DFT results

Calculations on beta-Ti3Au in Pm-3n with r²SCAN yield a magnetic moment of 0.00 μB/formula unit.